DFT results

r²SCAN predicts that zircon-type ytterbium arsenate ([001] axis strained uniaxially by +1.5%) has an electron band mass of 0.44 m_e.

r²SCAN gives trigonal BaRhRuO6 (P312) (T/K = 300) a cutoff frequency for 50% of the phonon heat transport of 66 cm-1 and a cutoff frequency for 90% of the phonon heat transport of 266 cm-1.

LDA gives cubic Au2MoO4 (Fd-3m) a harmonic average of the effective mass of holes over crystal directions of 2.441 m_e.

AFQMC on the volume (with the RPA's size correction) predicts that tetragonal ordered Mg0.25Zn0.75O (I-42m) has a bulk modulus from auxiliary-field quantum Monte Carlo of 129 GPa, an AFQMC equilibrium volume of 11.87 A^3/atom and an auxiliary-field quantum Monte Carlo correction to the volume of 0.6 %.

GGA-PBEsol gives orthorhombic Li3ClI2 (Imm2) (remark: without LO-TO splitting) a highest optical phonon frequency at Γ of 361 cm-1.

r²SCAN gives rhombohedral Ac2ZrP2N6 (R-3m) a volume per atom of 14 A^3/atom.

HSE predicts that SrLaPSe (R3m) has a high-frequency relative permittivity of 7.07, a refractive index n of 2.66, a n_max − n_min of 0.165, an electronic zero-frequency reflectivity R(0) of 0.206 and an electronic polarizability of 18.7 Å³ per formula unit.

r²SCAN gives S substituting for Te (12-fold site) in Pd20Te7 (R-3) (1 in 14) a density of states within about 0.4 eV of the Fermi energy of 0.432 states/eV per atom.

r²SCAN shifted to the HSE06 gap gives hexagonal YNbN2 (P63/mmc) a theoretical onset energy in excess of the band gap E_g of 0.43 eV, an energy at which direct absorption first reaches 10 per micrometre of 1.70 eV, a direct absorption coefficient at 589 nm of 47 per μm and an ideal PCE at 0.5 μm absorber thickness (direct transitions only) of 5.5 %.

r²SCAN gives monoclinic Na3RuO4 (C2/m) (T/K = 600) a phonon frequency at 50% of cumulative κ_lat (grain size 100 nm) of 71 cm-1 and a phonon frequency at 90% of cumulative κ_lat (grain size 100 nm) of 313 cm-1.

r²SCAN gives LaPt4In6 (I-42m) a product of resistivity and electron mean free path along the least favourable axis of 58.8 ×10⁻¹⁶ Ω m².

r²SCAN predicts that rhombohedral Sc4MgCuGa2 (R-3m) has an unscreened Drude plasma frequency ħω_p of 2.69 eV, a lowest unscreened intraband plasma energy over electric-field directions of 2.62 eV, a lowest plasmon excitation energy of 13.53 eV, a fraction of incident sunlight absorbed by an opaque specimen of 47 %, a visible transmittance T_vis at a film thickness of 10 nm of 24 % and a hyperbolic window width of 0.00 eV.

rVV10 predicts that trigonal ordered Hf0.8Ti0.2S1.2Se0.8 (P3m1) (+1% [1-100] uniaxial strain, lateral dimensions fixed) has a lowest zone-centre optic mode frequency (negative when imaginary) of -32.19 cm-1.

r²SCAN+rVV10 predicts that monoclinic NbTe2(20-1) covered by hexagonal Mg(0001) has an ideal work of separation (W_sep) of 0.701 J/m2, a shortest nearest-neighbour distance across the interface of 2.93 Å and a ΔΦ (Mg relative to NbTe2) of -1.19 eV.

r²SCAN+rVV10 predicts that tetragonal Ca2BiAs2 (P4/mbm) has a product of resistivity and electron mean free path along the least favourable axis of 55.7 ×10⁻¹⁶ Ω m².

r²SCAN+rVV10 gives cubic Th3P4(100) covered by rhombohedral Ca2AsI(10-14) an ideal work of separation (W_sep) of 1.12 J/m2, a shortest nearest-neighbour distance across the interface of 2.93 Å and a dipole potential step across the interface of -0.04 eV.

r²SCAN predicts that tetragonal Y6MgIn (P4/mmm) has a mean net atomic charge of Y from Bader analysis of 0.56 e, a mean net atomic charge of Mg from Bader analysis of -1.01 e and a mean net atomic charge of In from Bader analysis of -2.33 e.

r²SCAN with HSE06 band edges predicts that interstitial Ga in hexagonal InGaO3 (P63/mmc) (remark: further charges may be stable) has a transition level (+/3+) above E_v of 2.83 eV and a transition level (+/3+) below E_c of 0.45 eV.

r²SCAN gives TbCoSi (P4/nmm) an average Bader volume of Tb of 18.4 Å3, an average Bader volume of Co of 13.5 Å3 and an average Bader volume of Si of 20.9 Å3.

r²SCAN+U+rVV10 gives MnIn2Br6Cl2 (C2/m) a manganese 3d occupation number per atom of 5.2, an occupied Mn 3d band center relative to the valence band maximum of -3.07 eV, an indium 5s occupation number per atom of 0.9, an occupied In 5s band center relative to the valence band maximum of -6.25 eV, an indium 5p occupation number per atom of 1.4 and a bromine 4p occupation number per atom of 5.4.

GGA-PBEsol predicts that cubic FeAl (iron monoaluminide) (Pm-3m) ([110] axis strained uniaxially by -1%) has a net magnetic moment μ of 0.3 μ_B/atom.

r²SCAN+rVV10 predicts that Y2OBr2 (C2/m) has an interlayer sliding barrier of 1.20 meV/Å^2 and an energy barrier for interlayer sliding at the more resistant gap if two exist of 1.20 meV/Å^2.

r²SCAN gives monoclinic Y3CO (C2/m) (spin-orbit: if heavy) a logarithmically averaged phonon energy ħω_log of 24.2 meV and an electron–phonon coupling constant times mean square phonon energy (r2SCAN, including any spin–orbit correction) of 287 meV².

r²SCAN+rVV10 predicts that orthorhombic CuS2F (C2221) has a magnitude of e²qQ/h at the S site of 19.4 MHz, a highest ν_NQR(S) of 10.0 MHz, an electric field gradient V_zz at F of 12.1 ×10²¹ V/m² and an asymmetry parameter of the electric field gradient at F of 0.20.